DFT results

sodium iodate (Pnma) by r2SCAN => mean Na Bader volume 8.2 Å^3, mean I Bader volume 17.1 Å^3, mean O Bader volume 16.2 Å^3
Y4Ag3Sn (I4/mmm) by r2SCAN => mean Y Bader volume 17.3 Å^3, mean Ag Bader volume 30.3 Å^3, mean Sn Bader volume 37.0 Å^3